{"compound": "AlGaN₆Sc₄", "space_group": "Cm, monoclinic", "method": "SevenNet-l3i5 (machine-learned potential)", "conventional cell volume [Å³]": 304.7, "number of formula units Z": 2, "volume per atom [Å³]": 12.70}
{"compound": "C₂N₂S₂Se", "space_group": "Pnma, orthorhombic", "method": "r2SCAN+D3(BJ)-ATM", "cell volume V [Å³]": 543.2, "number of atoms in the cell": 28}